According to HSE12s, a sheet of ZrSn2SSe5 (Cm) (2 layers) (remark: doubtful) has a surface electron affinity of 5.52 eV.
According to r²SCAN, TbFeB (P4/nmm, #129) (remark: 4f moments left out; the magnetic order is undecided) has a maximum atomic magnetic moment μ_max of 1.80 Bohr magnetons, a magnetic polarization J of 0.41 T, an abs((N_↑ − N_↓)/(N_↑ + N_↓)) at EF of 28 % and an E(lowest non-FM order) − E(FM) of 0.0 meV per magnetic atom.
At the r²SCAN level, E-type Ho2Si2O7 (Pnma, #62) (remark: 4f levels left out) shows a convex hull distance ΔE_hull of 8 meV/atom and a crystallographic density Dx of 6.00 g cm⁻³. Experiment gives Ho2Si2O7 (P-1) a density of 6110 kg/m³ (293 K).
According to r2SCAN+rVV10, Ba2HfTe2S2 (I4/mmm) (at 600 K) has a median free path of the heat carriers of 11 nm, a median group velocity of heat-carrying phonons of 1.9 km/s and a τ_median of heat-conducting phonons of 5.4 ps.
According to r2SCAN+U shifted to the HSE06 gap, HgV2(P2O7)2 (P-1) has a long-wavelength index of refraction of 1.77, a high-frequency dielectric constant of 3.13, a RI at 589 nm of 1.81, a long-wavelength refractive-index anisotropy of 0.085, a double refraction for 589 nm light of 0.097 and an E_onset (direct absorption, α = 1/μm) of 2.73 eV.
According to r2SCAN+rVV10, RbGeI3 (rubidium germanium triiodide) (Pm-3m, #221) has a me* (DOS) of 0.64 m₀, an effective density of states in the conduction band at 300 K of 1.3e+19 cm^-3, a splitting between the lowest and second-lowest conduction bands of 0.00 eV, a hole effective mass of 0.045 m₀, a valence-band density-of-states effective mass of 0.039 m₀ and an effective valence band density of states (300 K) of 1.9e+17 cm^-3.
At the r²SCAN level, AcCuTh2N4 (Cmcm, #63) shows a convex hull distance ΔE_hull of 0.0 meV/atom, an E_coh per atom of 6.22 eV atom⁻¹, a crystallographic density Dx of 10.17 g cm⁻³ and a formation enthalpy with spin-orbit coupling of -1.414 eV atom⁻¹.
According to r2SCAN+D3(BJ), Bi3Se3O2 (I4/mmm, #139) (pressurized to 6 GPa) has a (V − V0)/V0 of -7.343 %.
According to r2SCAN + SOC, p-type carriers in CaBi3O6 (R-3, #148) (remark: The undoped crystal's own electrons and holes change the coefficient by 10 μV/K or more up to 10²¹ per cm³ at 300 K, up to 10²¹ at 600 K and up to 10²¹ at 900 K, and the second set's often at heavier doping and lower temperature too. Those values hang on the overlap, and on giving electrons and holes the same relaxation time. r2SCAN can close a real gap. HSE06 gives these bands no gap) has a max. power factor/τ (T = 300 K) of 1.4 ×10¹⁰ W/(m K² s), a max. power factor/τ (T = 600 K) of 3.7 ×10¹⁰ W/(m K² s) and a max. power factor/τ (T = 900 K) of 5.4 ×10¹⁰ W/(m K² s).
According to HSE06, Hf4BN3 (Pm-3m, #221) has a lowest Γ-point phonon frequency excluding acoustic modes (imaginary reported as negative) of 151.5 cm⁻¹.
At the r2SCAN on a learned potential's paths level, Ge interstitial migration in TiNiGe (Pnma, #62) (path: the easiest) shows a migration barrier of 0.99 eV.
At the r²SCAN level, NaNb13O33 (C2/m, #12) shows a me*[010] of 0.46 m₀ and an electron effective mass along c of 1.1 m₀.
At the HSE06 level, Ni3Zn3Ga (R-3m, #166) shows a bulk elastic modulus of 131 GPa.
According to r²SCAN, CaP7 (P21/c) has a B/G ratio of 1.61, a P-wave velocity VP of 5.66 km/s, a transverse elastic wave velocity vt of 3.30 km/s, an average speed of sound of 3.66 km/s, a ΘD of 398 K and a κ_min of 0.91 W m⁻¹ K⁻¹.
At the r²SCAN level, CaTaF7 (P21/m) shows an rms displacement of F along the a axis at 298 K of 0.119 Å, a F rms displacement from equilibrium along b, ⟨u_b²⟩^(1/2), at 298 K of 0.134 Å and an rms displacement of F along c at 298 K of 0.119 Å.
According to r2SCAN+rVV10, C11H11NO6 (P-1, #2) has a valence-band separation Ev1 − Ev2 of 0.05 eV.
According to r²SCAN, Co2Ni2Pt7 (P-1, #2) has an absolute value of eQV_zz/h at the nickel nucleus of 11.4 MHz and a highest-frequency Ni NQR line of 5.81 MHz.
According to HSE06+D3, a sheet of CdI2-type VBr2 (P-3m1) (4 layers) (remark: not the ground state) has a cleaving energy of 0.19 J/m^2.
At the r²SCAN level, Ca2Pd2GaAl (Ibam, #72) shows an absolute value of eQV_zz/h at the palladium nucleus of 31.3 MHz, a highest-frequency Pd NQR line of 9.40 MHz, a Vzz(Ga) of -2.46 ×10²¹ V/m², an asymmetry parameter η of the Ga EFG tensor of 0.99, an absolute value of eQV_zz/h at the gallium nucleus of 10.2 MHz and a highest-frequency Ga NQR line of 5.86 MHz.
According to MACE-MPA-0 (machine-learned potential), Rb2K2CdBi2 (R-3m) has a volume per atom of 50.2 Å³/atom.
According to r²SCAN, Cu2PdSn (Pmmn, #59) has a Sn 5p orbital occupancy per atom of 3.1 and a band center ε_5p − EF of occupied Sn states of -4.08 eV.
At the r2SCAN+U level, Ba2LaFe3O9 (P-3m1) shows a conduction-band effective mass of 0.31 m₀.
According to HSE06, Ti2PdNi3Al2 (P3m1, #156) has an electronic density of states near the Fermi level (within about 0.2 eV) of 0.492 states/eV per atom.
According to Boltzmann equation in r2SCAN+rVV10, with Hg's mass set to 63.5, Mg2HgCdSe4 (I-42m, #121) (temperature: 300, mass of: Hg, mass: 63.5) has an off-diagonal share of the phonon thermal conductivity at 300 K from r2SCAN Boltzmann transport with one atomic species assigned a different mass of 4.03 %, a r2SCAN BTE 4ph share of heat-carrying phonon scattering at T = 300 K with mass substitution on one element of 32.4 %, a phonon MFP at 50% κL accumulation at 300 K from the r2SCAN BTE with the atomic mass of one element modified of 27.3 nm, a κph,a (300 K, r2SCAN BTE, modified mass for one atomic species) of 3.51 W m⁻¹ K⁻¹, a κl,b (300 K, BTE, r2SCAN, mass substitution on one element) of 3.51 W m⁻¹ K⁻¹ and a κph ∥ c (300 K, phonon BTE, DFT-r2SCAN, modified mass for one element) of 2.53 W m⁻¹ K⁻¹.
According to r²SCAN, AgCuAl3 (I4mm) has an a of 2.794 Å and a c-axis length of 19.34 Å.
According to r²SCAN, Ga2TeF4 (P21/c, #14) has a crystallographic density Dx of 4.49 g cm⁻³, an E_compound − E_competing phases of 56 meV/atom and an E_coh per atom of 3.89 eV atom⁻¹.
At the r²SCAN level, TiPdP (Pnma, #62) shows a magnetic polarization J of 0.22 T and a spin polarization at EF of 9 %.
According to r²SCAN, RhAu2Zn3 (P4/mmm, #123) has a phonon-limited basal-plane resistivity at 300 K of 9.097 μΩ-cm, a c-axis resistivity due to electron-phonon scattering at 300 K of 8.650 μΩ-cm, an electron-phonon mass enhancement parameter λ of 0.329 and a mean free path of electrons at 300 K of 14.11 nm.
At the PBEsol level, Ta2TiNb3C6 (P3m1, #156) shows a volume per atom of 13.6 Å³/atom.
According to r²SCAN, Cu2Au2Ga (Cmc21, #36) has a Vzz(Ga) of 5.02 ×10²¹ V/m², an asymmetry parameter η of the Ga EFG tensor of 0.54, an absolute value of eQV_zz/h at the gallium nucleus of 20.8 MHz and a highest-frequency Ga NQR line of 10.9 MHz.
At the r²SCAN level, a (10-10) slab of Zr5Si3N (P63/mcm, #193) (Si termination above Zr) shows a perpendicular relaxation of the outermost silicon atoms away from the slab's central plane of -0.05 Å.
At the r2SCAN+rVV10 level, the interface between Ag(001) and LiYF4(101) (remark: this method failed a lab check: a work of adhesion's change between two substrates) shows a work of separation W_sep of 0.40 J/m^2, a W_adh (upper limit 2 × metal surface energy) of 0.40 J/m^2 and a wetting angle of 134 °.